We ran r2SCAN on LaIrGa2 (Cmcm) and found that its magnetic moment is 0.00 μB/formula unit.
When NbMo$_2$VS$_8$ (P$\bar{6}$m2, No. 187) is calculated with r2SCAN (remark: another spin order may be lower), the net moment per formula unit is 1.76 μB.
When Cs3TlPu2Cl9 (C2/m) is calculated with r2SCAN+rVV10, the magnetic moment is 11.00 μB/formula unit.
When ScHf$_8$TiN$_{12}$ (C2/m, No. 12) is calculated with LDA, the magnetic moment per formula unit is 0.00 μB.